PBEsol gives orthorhombic SrScCuTe3 (Cmcm, No. 63) a unit-cell volume of 641.8 Å³, a number of atoms in the cell of 24 and a volume per atom of 26.74 Å³.
r²SCAN predicts that triclinic Pb8Ge7VF48 (P-1, No. 2) has a conventional cell volume (64 atoms) of 906.9 Å³.
PBEsol predicts that orthorhombic Ta3ZnN (Cmcm, No. 63) has a unit-cell volume of 279.4 Å³ and a number of atoms in the cell of 20.
PET-OMAD-S+D3(BJ) (machine-learned potential) gives rhombohedral Zn5SSe2Te2 (R3m, No. 160) a unit cell volume (hexagonal axes) of 693.2 Å³ and a number of formula units Z of 3.